monoclinic V2WPt8 in C2/m, no. 12 was studied in r²SCAN, where its single-crystal elastic constant C44 equals 137 GPa, its single-crystal elastic constant C55 equals 77.1 GPa, its single-crystal elastic constant C66 equals 142 GPa, its single-crystal elastic constant C15 equals -12.5 GPa, its single-crystal elastic constant C25 equals 6.0 GPa and its single-crystal elastic constant C35 equals 19.7 GPa.
Within HSE, a random substitutional alloy of Al0.244In0.756As in F-43m, no. 216 is found to have a computed band gap with SOC of 0.87 eV and a computed band-gap bowing of 0.37 eV.
Within PET-MAD-S 1.6 (machine-learned potential), NaCuHgSiS4 in I-4 is found to have a lowest optical-branch frequency at the BZ center (negative for an imaginary mode) of 43.28 cm⁻¹.
Hole carriers in monoclinic KAu(SO4)2 in C2/c, no. 15 was studied in HSE06 + spin-orbit coupling (remark: The holes are so heavy that they may hop rather than move in bands, which the calculation assumes), where its Seebeck coefficient (1e+18 cm⁻³ doping, 300 K) equals 730 μV K⁻¹, its Seebeck coefficient (1e+19 cm⁻³ doping, 300 K) equals 531 μV K⁻¹, its Seebeck coefficient (1e+20 cm⁻³ doping, 300 K) equals 334 μV K⁻¹ and its Seebeck coefficient (1e+21 cm⁻³ doping, 300 K) equals 144 μV K⁻¹.
Ba2GaSe4 in P21/c was studied in rev-vdW-DF2, where its atomic volume equals 31.5 Å^3/atom.
tetragonal ZnPtTaO6 in P42nm, no. 102 was studied in r²SCAN, where its bulk modulus B equals 204 GPa.
Within HSE, diffusion of interstitial Sn in diamond-cubic Ge in Fd-3m, no. 227 (doubly positive) is found to have a 3D migration barrier of 1.35 eV.
Within r²SCAN, orthorhombic LaPdGa2Si in Imm2, no. 44 is found to have a single-crystal elastic constant C66 of 45.6 GPa.
a Rh/InAs (001) stack was studied in r²SCAN, where its interfacial energy equals 0.28 J m-2.
amorphous Ge25In18Te57 was studied in r²SCAN (remark: a learned potential made the glass), where its low-frequency dielectric constant equals 24.716.
Within r2SCAN+rVV10, monoclinic Ba4PdBi2Sb2 in C2/m, no. 12 is found to have a m_e* (8° from [101]) of 0.47 mₑ, a conduction-band effective mass along b of 1.1 mₑ and a m_e* (17° from [10−1]) of 1.3 mₑ.
Within r2SCAN+rVV10, trigonal K2LiRhBr6 in P-3m1, no. 164 is found to have an energy above the convex hull of 6 meV per atom, a cohesive energy of 3.18 eV per atom and a calculated density of 3.92 g/cm3.
monoclinic Zn2PdCl6 in C2/c, no. 15 was studied in r2SCAN+rVV10, where its principal EFG component V_zz at the Zn site equals -4.18 ×10²¹ V/m², its (V_xx − V_yy)/V_zz at the Zn site equals 0.35, its abs(C_Q) for Zn equals 12.3 MHz and its highest Zn NQR frequency equals 3.62 MHz.
Within r²SCAN, triclinic Cu3HfO5 in P-1, no. 2 is found to have a calculated density of 7.69 g/cm3, an energy above the convex hull of competing phases of 86 meV per atom and a cohesive energy of 5.28 eV per atom.
trigonal W2TiS2Se4 in P3m1, no. 156 was studied in r2SCAN+D3(BJ), where its mean density of states in a window of roughly ±0.2 eV centred on E_F equals 0.269 states/eV per atom.
monoclinic HoMnFeGeC in C2/m, no. 12 was studied in r²SCAN, where its formation energy from the elements equals -0.41 eV per atom.
Within r²SCAN, tetragonal Mn2CoPo in P4/nmm, no. 129 is found to have a net magnetization of 2.25 Bohr magnetons per atom.
Within r²SCAN, F on O's site next to a vacancy of Y in cubic Y2O3 in Ia-3 is found to have a minimum energy found with respect to the nearest pair for charge -2 and defect–defect distance 4.19 Å of 0.78 eV, a minimum energy found with respect to the nearest pair for charge -2 and defect–defect distance 4.33 Å of 0.61 eV and a minimum energy found with respect to the nearest pair for charge -2 and defect–defect distance 4.72 Å of 0.62 eV.
Within r²SCAN, rhombohedral Zr6Pd16Si7(0001) surface in R3m, no. 160 is found to have a surface energy per unit area of 1.61 J m-2.
Within HSE, HfZr2C in C2/c is found to have a mean density of states in a window of roughly ±0.4 eV centred on E_F of 0.631 states/eV per atom, a highest Gamma-point phonon wavenumber of the calculated cell of 594.6 cm⁻¹ and a ΔE_mix vs. Immm Zr3C and Immm Hf3C of 7.953 meV per atom.
Within r²SCAN, tetragonal Na5Tb4Si4O16F in I-4, no. 82 is found to have a static dielectric constant ε_0 of 11.4.
Within r²SCAN, orthorhombic Nb2BeSi in Amm2, no. 38 is found to have a mean energy for a set of vacant lattice sites of 3.15 eV.
orthorhombic Ca4Au3Al in Pmm2, no. 25 was studied in r²SCAN, where its ρλ figure of merit along the worst transport axis equals 29.8 ×10⁻¹⁶ Ω m².
Within r2SCAN with HSE06 band edges, a H interstitial (H_i) in monoclinic Sc2Se2S in C2/m, no. 12 (in the growth that favours it most) is found to have an energy of formation for net charge +1 with the electron chemical potential at the VBM of 0.42 eV and an energy of formation for net charge -1 with the electron chemical potential at the VBM of 3.12 eV.